Crystal & Space group & Theory & Result \\
\hline
CdZn2Al2O6 & R3m & PBEsol & unit cell volume (hexagonal axes) 367.0 Å³; number of atoms in the cell 33; volume per atom 11.12 Å³ \\
TlCa8Cr7F40 & P-1 & r²SCAN+U & unit cell volume 808.1 Å³; number of formula units Z 1 \\
YPt2Pb & P63/mmc & rMS-RPBEl & unit cell volume (8 atoms) 167.5 Å³ \\
Na2Sc2NpSe6 & C2/m & r²SCAN+rVV10 & unit cell volume 560.3 Å³; number of formula units Z 2; volume per atom 25.47 Å³ \\
YPd3Au4 & Immm & PET-OMAD-S (machine-learned potential) & unit cell volume 268.9 Å³; number of formula units Z 2 \\
GaSc2N3 & I4/mmm & PET-MAD-S 1.6 (machine-learned potential) & unit cell volume (Z = 2) 129.3 Å³ \\
TmIrPtSi2 & P4/nmm & PBE & unit cell volume 167.9 Å³; number of formula units Z 2 \\
CoThBr & P-3m1 & r²SCAN+rVV10 & unit cell volume 149.0 Å³; number of atoms in the cell 6 \\